Calculated properties

Q: What does r2SCAN+U+rVV10 give for C₄H₆K₂MoO₁₁ (P2₁)?
A: The electron effective mass along c is 25 m_e.

Task: estimate the DFT-r2SCAN result for YWO4Br (P-1).
Answer: effective electron mass along a direction 21° from [010] 1.4 m_e, effective electron mass at 18° to the a* axis 1.8 m_e and me* (15° from [011]) 2.2 m_e

Q: What does DFT-r2SCAN give for PbTcO₄Cl (Pmn2₁)?
A: The electron effective mass along c is 3.2 m_e, the electron effective mass along the a axis is 5.7 m_e and the electron m* (∥ b) is 6.3 m_e.

Task: estimate the DFT-r2SCAN result for RhSnTe (P2₁/c).
Answer: me* (4° from [101̄]) 0.29 m_e, electron m* (∥ b) 0.35 m_e and me* (5° from [101]) 0.55 m_e

Q: What does r2SCAN+rVV10 give for KLiZn₂Cl₆ (C2/c)?
A: The electron mass 11° off the c-axis is 0.48 m_e, the effective electron mass at 11° to the a* axis is 0.55 m_e and the electron m* (∥ b) is 0.61 m_e.

Q: What does DFT-r2SCAN give for AcScWO₆ (P3̄1c)?
A: The me* (∥ ab) is 3.1 m_e and the electron effective mass along c is 2.3 m_e.

Task: estimate the r2SCAN+rVV10 result for Ca₄Sb₃ (Pbam).
Answer: electron effective mass along c 0.16 m_e, electron effective mass along the a axis 10 m_e and electron m* (∥ b) 12 m_e

Task: estimate the r2SCAN+U result for CsRb₂UCl₆ (P2₁/c).
Answer: me* (11° from [101̄]) 0.51 m_e, me* (21° from [101]) 0.53 m_e and electron m* (∥ b) 0.57 m_e

Q: What does r2SCAN+rVV10 give for K₂Na₃InCl₆ (C2/m)?
A: The electron m* (∥ b) is 0.63 m_e and the electron effective mass along c is 0.73 m_e.

Task: estimate the r2SCAN+U+rVV10 result for NaTl₂TiBr₆ (P1̄).
Answer: effective electron mass at 5° to the a direction 2.2 m_e, electron mass 13° off the c-axis 7.1 m_e and effective mass of electrons (13° from the normal to the a–c plane) 7.5 m_e

Task: estimate the r2SCAN+rVV10 result for Pb₂SeBr₂ (R3̄m).
Answer: me* (∥ ab) 0.23 m_e and electron effective mass along c 1.3 m_e

Task: estimate the DFT-r2SCAN result for BaAlNbO5 (C2/c).
Answer: electron mass 3° off the c-axis 0.69 m_e, effective electron mass at 3° to the a* axis 11 m_e and electron m* (∥ b) 23 m_e

Task: estimate the r2SCAN+rVV10 result for Ra₃PbSe₄ (Cmmm).
Answer: electron effective mass along c 0.19 m_e, electron effective mass along the a axis 0.38 m_e and electron m* (∥ b) 2.1 m_e

Q: What does r2SCAN+rVV10 give for Tl₂SrInI₆ (R3)?
A: The me* (∥ ab) is 11 m_e and the electron effective mass along c is 8.9 m_e.

Q: What does DFT-r2SCAN give for Mg₂ScO₂(BO₃) (Pbam)?
A: The electron effective mass along c is 0.70 m_e, the electron m* (∥ b) is 8.0 m_e and the electron effective mass along the a axis is 8.3 m_e.

Task: estimate the r2SCAN+rVV10 result for Cs3Ce2PuTe6 (C2/m).
Answer: electron m* (∥ b) 25 m_e